r2SCAN+U predicts that ZnVSi2O6 [C2/c] has an n-type DOS effective mass of 0.50 m_0, an effective density of states for electrons at T = 300 K of 8.8e+18 cm⁻³, a spacing of the two lowest conduction bands in the spin channel of the CBM of 2.11 eV, a valence-band hole effective mass of 28 m_0, an effective hole mass for density of states calculations of 17 m_0 and an effective density of states for holes at T = 300 K of 1.7e+21 cm⁻³.

r2SCAN meta-GGA gives Mn2Co4PbSb [P4/mmm] a theoretical density of 10.28 g/cm³, an average nearest-neighbor distance ⟨d_NN⟩ of 2.588 angstrom, a mean Pb–neighbor distance (8 nearest neighbors) of 2.643 angstrom and a mean Sb–neighbor distance (8 nearest neighbors) of 2.570 angstrom.

r2SCAN+rVV10 gives Li2ThTe3 [C2/m] an electron effective mass m* of 0.59 m_0.

r2SCAN+U+rVV10 predicts that Cs2RbMn3Cl9 [R-3m] has a Cs 5p orbital occupancy per atom of 6.0, a VBM-referenced center of mass of the occupied Cs 5p partial DOS of -6.60 eV, a Rb 4p orbital occupancy per atom of 6.0, a VBM-referenced center of mass of the occupied Rb 4p partial DOS of -9.54 eV, a Mn 3d orbital occupancy per atom of 5.2 and a VBM-referenced center of mass of the occupied Mn 3d partial DOS of -2.72 eV.

r2SCAN+rVV10 with HSE06 band edges gives cubic CdSe(110) deposited on cubic CaO(100) a valence band offset (film relative to the substrate) of 0.61 eV and a conduction band offset (film relative to the substrate) of -3.31 eV.

r2SCAN+rVV10 gives the cubic Mo(111)/orthorhombic YCuS2(001) interface (remark: this method failed a lab check: work of separation) an ideal work of separation of 1.42 J/m².

HSE06 hybrid DFT gives Cs3Bi2NpSe6 [C2/m] a calculated minimum direct energy gap of 2.13 eV.

r2SCAN meta-GGA predicts that Ba3Zn8In3 [Immm] has a width of the hyperbolic region of 0.00 eV and an avg. Im ε_inter for λ from 800 to 2500 nm of 50.

r2SCAN meta-GGA predicts that YAu2Zn4 [Cmmm] has a N(E_F) including spin-orbit coupling of 0.36 per eV per atom.

an independent-particle absorption spectrum (r2SCAN, shifted to HSE06's gap) gives Hg2WO4 [C2/c] a calculated absorption onset offset E_onset − E_g of 0.16 eV, a Δn at 589 nm of 0.539 and a 589 nm refractive index of 2.47.

r2SCAN meta-GGA gives ScZr2Co [P4mm] a magnetization of 0.12 T and a spin polarization at E_F of 17 %.

r2SCAN+rVV10 predicts that K2LaYTe4 [P2/m] has a shortest Y–Te distance of 3.11 angstrom, a shortest La–Te distance of 3.21 angstrom and a shortest K–Te distance of 3.46 angstrom.

r2SCAN meta-GGA gives CeRhAs [Pnma] a formation energy per atom of -1.25 eV/atom.

r2SCAN meta-GGA gives the (101) surface of TaW3 [Immm] (ending in W over W and Ta) a workfunction of 3.79 eV.

r2SCAN+rVV10 and r2SCAN predicts that C8H14O12Sr2 [P2_1/c] has an electron polaron coupling constant α of 7.95, a dimensionless Fröhlich hole–phonon coupling constant of 10.4 and an effective longitudinal optical phonon frequency of 48 meV.

r2SCAN meta-GGA gives La4Si2Sb [I-42d] a L* of 70, a CIELAB a* of 1, a CIELAB b* (+ yellow, − blue) of -3 and a chroma in the CIE L*a*b* colour space of 3.

DFT (PBEsol) predicts that NbAuAl [I4mm] has a Debye temperature from elastic constants of 318.1 K.

r2SCAN+SOC predicts that Nb4C3P [R-3m] has a calculated VBM–CBM gap of 0.00 eV.

r2SCAN+rVV10 predicts that CaIn3Bi4 [C2/m] has a centre of gravity of the occupied Bi 6p states with respect to the Fermi energy of -2.67 eV.

PBEsol+DMFT at 600 K with a fixed double counting predicts that NbZn2 Laves phase has a minimum of the magnetic-ion character at the VBM and at the CBM (DMFT, 0 if gapless or if the gap is set by a wide band) of 0.00 %.

r2SCAN meta-GGA predicts that La3Al2Ge4 [C2/m] has an avg. Im ε_inter for λ from 800 to 2500 nm of 33.

HSE06 hybrid DFT gives an Ag3Cu3P2S8(010) slab [P1] (top layer 2 S, then AgCu, from the bulk band edges) a surface ionisation energy of 5.87 eV.

r2SCAN+U+rVV10 shifted to the HSE06 gap predicts that TlCdMnCl5 [C2/c] has a long-wavelength index of refraction of 1.85, an ion-clamped dielectric constant of 3.41, a 589 nm refractive index of 1.89, a long-wavelength birefringence of 0.027, a Δn at 589 nm of 0.029 and a reciprocal dispersive power of 30.

optB86b-vdW predicts that SbBr3Cl4 [C2/m] has a theoretical density of 3.43 g/cm³ and an E_hull (compound itself excluded from the hull) of 44 meV atom⁻¹.

r2SCAN+rVV10 predicts that Eu2CdTl [Fm-3m] has a maximum local magnetic moment of 6.93 Bohr magnetons, a magnetization of 0.00 T, a magnitude of the spin polarisation P at the Fermi energy of 0.00 % and an energy of the lowest non-ferromagnetic order relative to the ferromagnetic state of -43 meV per magnetic atom.

r2SCAN+U predicts that Mg2VO4 [I4_1/amd] has a √⟨u²⟩ per Cartesian component for Mg at 298 K of 0.071 angstrom, a √⟨u²⟩ per Cartesian component for V at 298 K of 0.061 angstrom and a √⟨u²⟩ per Cartesian component for O at 298 K of 0.072 angstrom.

r2SCAN+rVV10 with HSE06 band edges gives the cubic ZrN(100)/cubic Sc2O3(100) interface (remark: this method failed a lab check: a barrier's change between two metals on one substrate) an electron injection barrier of 1.42 eV and a hole injection barrier of 4.26 eV.

r2SCAN meta-GGA gives ordered Pt3In0.75Ga0.25 [P4/mmm] an unscreened Drude ħω_p of 4.19 eV, a smallest principal Drude plasma energy ħω_p of 3.64 eV, a position of the lowest plasmon resonance of 22.73 eV, a fraction of incident sunlight absorbed by an opaque specimen of 39 %, a luminous transmittance of a 10 nm thick film of 11 % and a width of the hyperbolic region of 0.00 eV.

r2SCAN + spin-orbit coupling gives n-type conduction in Ca5Ge3O11 [P-1] a Seebeck coefficient α for a doping density of 1e+18/cm³ at 600 K of -488 uV/K, a Seebeck coefficient α for a doping density of 1e+19/cm³ at 600 K of -293 uV/K and a Seebeck coefficient α for a doping density of 1e+20/cm³ at 600 K of -120 uV/K.

r2SCAN meta-GGA gives Sc3IrB7 [Cmcm] a Re(ε) at 633 nm of 8.1 and an imaginary part of the dielectric function at 633 nm of 14.

r2SCAN meta-GGA predicts that YRhSb [Pnma] has an intraband plasma frequency of 3.63 eV, an rms Fermi velocity ⟨v_F²⟩^(1/2) of 4.92 ×10⁵ m/s, a resistivity–mean free path product (ρλ) of 19.1 ×10⁻¹⁶ Ω m², a lowest Drude plasma frequency of 2.99 eV, a largest intraband plasma frequency of 4.44 eV and a figure of merit ρλ along the optimal transport axis of 12.3 ×10⁻¹⁶ Ω m².

r2SCAN meta-GGA predicts that Ga3AlN4 [Cm] has a hydrostatic piezoelectric strain constant of 0.0 pC/N, a largest shear piezoelectric strain constant of 4.1 pC/N and a maximum thickness-shear electromechanical coupling coefficient k² of 2.6 %.